Nb14MoZn intermetallic (P4/mmm) was studied in r²SCAN, where its energy above the convex hull equals 35 meV/atom, its atomization energy per atom equals 6.08 eV per atom, its electronic density of states at the Fermi level N(EF) equals 1.07 per eV per atom, its Sommerfeld constant without mass enhancement equals 40.3 mJ/(mol K²) and its density equals 8.59 g/cc.
Within r²SCAN, Sr3Au4P2 (strontium gold phosphide) (C2/m) is found to have an energy above the convex hull of 23 meV/atom, an atomization energy per atom of 3.81 eV per atom, an electronic density of states at the Fermi level N(EF) of 0.17 per eV per atom, a Sommerfeld constant without mass enhancement of 3.60 mJ/(mol K²), a density of 8.58 g/cc and a heat of formation with spin-orbit effects included of -0.949 eV per atom.
amorphous Y90Hf10 oxide was studied in r²SCAN+rVV10 (remark: a learned potential made the glass), where its vibrational entropy at 300 K equals 2.59 k_B per atom and its vibrational zero-point energy equals 59.2 meV/atom.
Within r²SCAN, TaRuP (tantalum ruthenium phosphide) (Pnma) is found to have a Cv (T = 50 K) of 15.3 J/(mol K), a Cv (T = 100 K) of 37.5 J/(mol K), a Cv (T = 200 K) of 59.1 J/(mol K), a Cv (T = 298 K) of 66.6 J/(mol K), a Cv (T = 600 K) of 72.6 J/(mol K) and a Cv (T = 1000 K) of 74.1 J/(mol K).
Within PET-OMAD-S (machine-learned potential), TiRuAl2 (P-6m2) is found to have a lowest zone-center optical phonon frequency (negative if imaginary) of 129.7 1/cm, a mean linear expansion coefficient α at 300 K of 11.62 ppm/°C, a linear thermal expansion coefficient perpendicular to the c axis at 300 K of 5.328 ppm/°C, a CTE ∥ c at 300 K of 24.21 ppm/°C, a Grüneisen parameter at 300 K of 1.786 and a heat capacity at 300 K under constant pressure of 91.88 J/(mol K).
CuNi4O5 (C2/m) was studied in harmonic phonons (r²SCAN+U, with PBEsol+U's Born charges), where its r2SCAN+U vibrational entropy S_vib at 298 K equals 190 J/(mol K), its harmonic lattice specific heat at T = 298 K at the r²SCAN+U level equals 201 J/(mol K), its lowest phonon frequency at cell-doubling wave vectors (r2SCAN+U, negative if imaginary) equals 33 1/cm, its first phononic bandgap edge ratio f_upper/f_lower from r2SCAN+U (1 when there is no gap) equals 1, its r2SCAN+U maximum zone-center phonon frequency without the nonanalytic correction equals 571 1/cm and its largest imaginary phonon frequency (r2SCAN+U, reported as negative, 0 if none) equals 0 1/cm.
Within r²SCAN+rVV10, As5Te25Se70 glass (at.%) (remark: a learned potential made the glass) is found to have a vibrational entropy at 300 K of 5.60 k_B per atom and a vibrational zero-point energy of 21.9 meV/atom.
Within r²SCAN, AlCu2InS2Se2 (C2) is found to have a phonon contribution to the entropy (T = 50 K) of 35.2 J/(mol K), a phonon contribution to the entropy (T = 100 K) of 96.8 J/(mol K), a phonon contribution to the entropy (T = 200 K) of 196.0 J/(mol K), a phonon contribution to the entropy (T = 298 K) of 266.4 J/(mol K), a phonon contribution to the entropy (T = 600 K) of 399.2 J/(mol K) and a phonon contribution to the entropy (T = 1000 K) of 500.0 J/(mol K).
Within r²SCAN+rVV10, Cs2PaNpSe4 (P2/m) is found to have an energy above the convex hull of 9 meV/atom, an atomization energy per atom of 4.69 eV per atom, an electronic density of states at the Fermi level N(EF) of 0.34 per eV per atom, a Sommerfeld constant without mass enhancement of 6.40 mJ/(mol K²), a density of 6.61 g/cc and a heat of formation with spin-orbit effects included of -1.649 eV per atom.
TiPt3Al5 intermetallic (Imm2) (+1% uniaxial strain along [100]) was studied in PBEsol+DMFT, where its γel equals 13.464 mJ/(mol K²).
Co2AgNi5 (P2) (-0.75% biaxial strain in the (001) plane) was studied in PBEsol+DMFT, where its γel equals 202.96 mJ/(mol K²).
TiFe2Ni intermetallic (P4/mmm) was studied in r²SCAN, where its energy above the convex hull equals 116 meV/atom, its atomization energy per atom equals 4.82 eV per atom, its electronic density of states at the Fermi level N(EF) equals 0.81 per eV per atom, its Sommerfeld constant without mass enhancement equals 7.64 mJ/(mol K²) and its density equals 7.43 g/cc.
Within r²SCAN, Ru3Pt intermetallic (P-6m2) is found to have an energy above the convex hull of 22 meV/atom, an atomization energy per atom of 6.14 eV per atom, an electronic density of states at the Fermi level N(EF) of 0.76 per eV per atom, a Sommerfeld constant without mass enhancement of 7.16 mJ/(mol K²), a density of 14.81 g/cc and a heat of formation with spin-orbit effects included of 0.006 eV per atom.
Nb6Mn7 (R-3m) was studied in PBEsol+DMFT, where its γel equals 62.09 mJ/(mol K²).
Pd2AuGa4 intermetallic (C2/m) was studied in r²SCAN, where its energy above the convex hull equals 71 meV/atom, its atomization energy per atom equals 3.68 eV per atom, its electronic density of states at the Fermi level N(EF) equals 0.32 per eV per atom, its Sommerfeld constant without mass enhancement equals 5.32 mJ/(mol K²), its density equals 9.46 g/cc and its heat of formation with spin-orbit effects included equals -0.404 eV per atom.
La3Rh2Si3 (lanthanum rhodium silicide) (Cmcm) was studied in r²SCAN, where its energy above the convex hull equals 93 meV/atom, its atomization energy per atom equals 5.48 eV per atom, its electronic density of states at the Fermi level N(EF) equals 0.64 per eV per atom, its Sommerfeld constant without mass enhancement equals 12.16 mJ/(mol K²) and its density equals 6.55 g/cc.